1. K₄ScPu₃O₁₂ (space group Im-3m, no. 229): r2SCAN meta-GGA magnetisation 0.28 T
2. BaAu₄In₃ (space group P4/mmm, no. 123): r2SCAN meta-GGA states at the Fermi level 0.36 per eV per atom
3. SrMgCu₂Ga₂ (space group P-3m1, no. 164): PET-OMAD-S (machine-learned potential) shear modulus (Hill average) 34.53 GPa, Young's modulus (Hill average) 85.97 GPa, elastic constant C11 126.4 GPa, elastic constant C12 43.80 GPa, elastic constant C13 22.94 GPa, elastic constant C33 87.64 GPa
4. Cmcm TiSi2(010) on Fd-3m MgAl2O4(100): r²SCAN+rVV10 shortest distance across 1.90 Å
5. ScAgAu₂ (space group Pmmn, no. 59): r2SCAN meta-GGA field gradient Vzz (Sc) -0.44 ×10²¹ V/m², field gradient's asymmetry (Sc) 0.93, quadrupole coupling size (Sc) 2.35 MHz, highest NQR line (Sc) 0.458 MHz, field gradient Vzz (Ag) -2.66 ×10²¹ V/m², field gradient's asymmetry (Ag) 0.94
6. CH3SiNO (space group Pnma), at 2 GPa: HSE06+D3(BJ) calculated smallest direct gap 7.052 eV
7. Ag2BiV3S6 (space group P-62m): r2SCAN meta-GGA plasma frequency 1.47 eV, rms Fermi velocity 1.91 ×10⁵ m/s, resistivity times mean free path 48.3 ×10⁻¹⁶ Ω m², lowest plasma frequency 0.92 eV, highest plasma frequency 1.67 eV, resistivity times mean free path along best axis 38.8 ×10⁻¹⁶ Ω m²
8. R-3m RbLuO2(10-14) on P4mm BaTiO3(210): r²SCAN+rVV10 work of separation 1.30 J/m², shortest distance across 1.84 Å, interface dipole -1.45 eV
9. GdPS (space group Pnma, no. 62), at 600 K: r2SCAN meta-GGA frequency below which heat is carried in 100 nm grains (50%) 73 cm-1, frequency below which heat is carried in 100 nm grains (90%) 166 cm-1
10. La₂Rh₃PdGe₄ (space group P-4m2, no. 115): r2SCAN meta-GGA resistivity times mean free path along worst axis 36.5 ×10⁻¹⁶ Ω m²
11. Sc₄Zn₂Ga₅ (space group P2/m, no. 10): r2SCAN meta-GGA volume 17.9 Å³/atom
12. CaPdNiP₂ (space group F222, no. 22): DFT (PBEsol) volume 15.1 Å³/atom
13. CuAl₂PSe₂ (space group I-4m2, no. 119): HSE06 hybrid DFT calculated band gap 2.09 eV
14. SrPdAu₂Ge (space group Imm2, no. 44): r2SCAN meta-GGA states at the Fermi level 0.40 per eV per atom
15. ZnBe₃Te₄ (space group P-43m, no. 215): r2SCAN meta-GGA largest Pockels coefficient 0.87 pm/V, largest n3r 16.5 pm/V, largest n3r over the permittivity along the field 1.87 pm/V, refractive index 2.668
16. Ca₄NTe₂ (space group I4/mmm, no. 139): r²SCAN+rVV10 mean Bader basin volume (Ca) 14.6 Å³, mean Bader basin volume (N) 18.8 Å³, mean Bader basin volume (Te) 50.9 Å³